Simulation summary

1. tetragonal NaBaCdP [#129]: DFT-PBEsol (remark: doubtful: the cell is unstable against strain in DFT) stiffness matrix element C11 33.31 GPa, stiffness matrix element C12 31.17 GPa, stiffness matrix element C13 19.97 GPa, stiffness matrix element C33 32.47 GPa, stiffness matrix element C44 9.75 GPa
2. hexagonal Ba₂In [#189]: HSE12 stiffness matrix element C11 0.78 GPa, stiffness matrix element C12 38.81 GPa, stiffness matrix element C13 11.15 GPa, stiffness matrix element C33 30.59 GPa, stiffness matrix element C44 13.82 GPa
3. BaCrO4 [Pnma]: HSEsol (remark: from a calculation that gave no moduli) stiffness matrix element C11 95.6 GPa, stiffness matrix element C12 47.6 GPa, stiffness matrix element C13 42.7 GPa, stiffness matrix element C33 113 GPa, stiffness matrix element C44 -2.8 GPa, stiffness matrix element C66 16.0 GPa
4. trigonal AuCuGa [#156]: MACE-MPA-0 (machine-learned potential) stiffness matrix element C11 141.0 GPa, stiffness matrix element C12 85.94 GPa, stiffness matrix element C13 71.60 GPa, stiffness matrix element C33 132.9 GPa, stiffness matrix element C44 7.21 GPa
5. cubic MnV₂O₄: r2SCAN+U (remark: in the listed cell's axes, as a mean over any domains of the calculated I4_1/a structure) stiffness matrix element C11 233 GPa, stiffness matrix element C12 148 GPa, stiffness matrix element C13 148 GPa, stiffness matrix element C33 233 GPa, stiffness matrix element C44 74.7 GPa, stiffness matrix element C66 74.7 GPa
6. cubic LaScAgGa [#216]: PET-MAD-S 1.6 (machine-learned potential) stiffness matrix element C11 80.94 GPa, stiffness matrix element C12 55.08 GPa, stiffness matrix element C44 -2.55 GPa
7. tetragonal Cu₂OSe [#122]: PET-OMat-S (machine-learned potential) stiffness matrix element C11 92.02 GPa, stiffness matrix element C12 91.96 GPa, stiffness matrix element C13 97.14 GPa, stiffness matrix element C33 118.1 GPa, stiffness matrix element C44 -23.17 GPa
8. tetragonal LaYGeMoO₈ [#82]: MACE-MPA-0 (machine-learned potential) (remark: doubtful: the cell is unstable against strain in DFT) stiffness matrix element C11 196.2 GPa, stiffness matrix element C12 121.4 GPa, stiffness matrix element C13 83.49 GPa, stiffness matrix element C33 182.7 GPa, stiffness matrix element C44 25.12 GPa
9. inverse spinel NiFe₂O₄ [#74]: r2SCAN0 (remark: in the model cell's axes, which needn't be the real crystal's) stiffness matrix element C11 350 GPa, stiffness matrix element C12 135 GPa, stiffness matrix element C13 163 GPa, stiffness matrix element C33 297 GPa, stiffness matrix element C44 96.2 GPa, stiffness matrix element C66 66.6 GPa
10. tetragonal Sr₂PdIn₂Sn₄ [#139]: SevenNet-l3i5 (machine-learned potential) stiffness matrix element C11 49.06 GPa, stiffness matrix element C12 48.67 GPa, stiffness matrix element C13 32.63 GPa, stiffness matrix element C33 74.74 GPa, stiffness matrix element C44 -11.05 GPa
11. cubic TiRhPdGa [#216]: PET-OMat-S (machine-learned potential) (remark: doubtful: the cell is unstable against strain in DFT) stiffness matrix element C11 135.6 GPa, stiffness matrix element C12 188.6 GPa, stiffness matrix element C44 65.72 GPa
12. CsSCN [Pnma]: revTPSS (remark: from a calculation that gave no moduli) stiffness matrix element C11 15.4 GPa, stiffness matrix element C12 2.9 GPa, stiffness matrix element C13 9.3 GPa, stiffness matrix element C33 19.1 GPa, stiffness matrix element C44 0.3 GPa, stiffness matrix element C66 1.7 GPa